formula & symmetry & method & result \\
\hline
MgHfAu2 & Fm-3m & optB88-vdW & unit cell volume (Z = 4) 297.5 Å³; volume per atom 18.60 Å³ \\
Hf2TiSnB4 & P-6m2 & r2SCAN meta-GGA & unit-cell volume 97.60 Å³; number of formula units Z 1 \\
Cu$_4$Sc$_3$Si$_4$ & Immm & r2SCAN meta-GGA & cell volume V 328.0 Å³; number of atoms in the cell 22 \\
SmHS & P63/mmc & r2SCAN meta-GGA & unit cell volume (6 atoms) 97.56 Å³ \\
Al$_3$In$_2$RhY$_3$ & P$\bar{6}$2m & r2SCAN meta-GGA & volume of the unit cell 196.3 Å³; number of formula units Z 1; volume per atom 21.81 Å³ \\
CuNi$_3$N & Pm$\bar{3}$m & r2SCAN meta-GGA & unit cell volume 50.59 Å³; number of atoms in the cell 5 \\
Y$_2$AsBi & P4/mmm & MACE-MPA-0 (machine-learned potential) & volume of the unit cell (4 atoms) 114.0 Å³ \\
GaLiO$_2$ & P4$_1$2$_1$2 & DFT (PBEsol) & unit cell volume (16 atoms) 179.2 Å³; volume per atom 11.20 Å³ \\
ThLu$_2$S$_4$ & P2/m & HSE06 hybrid DFT & volume of the unit cell 166.3 Å³; number of formula units Z 1 \\
CuWHf & P4/nmm & AM05 & unit cell volume (Z = 2) 94.98 Å³ \\
GdLu5N6 & C2/m & DFT (PBEsol) & unit cell volume (24 atoms) 319.6 Å³ \\
Mg$_2$Co$_3$Fe$_3$C$_2$ & P4mm & DFT (PBEsol) & conventional cell volume 105.7 Å³; number of formula units Z 1 \\
SnHf$_3$ & Pm$\bar{3}$n & HSE06 hybrid DFT & unit cell volume 172.0 Å³; number of atoms in the cell 8 \\
orthorhombic PdSe$_2$ & Pbca & r2SCAN0 & unit cell volume (12 atoms) 280.7 Å³; volume per atom 23.39 Å³ \\
fluorite HfO$_2$ & - & PET-OMat-S (machine-learned potential) & unit cell volume 130.4 Å³; number of atoms in the cell 12 \\
KCs$_4$F$_5$ & I4 & r2SCAN meta-GGA & volume of the unit cell 509.9 Å³; number of formula units Z 2 \\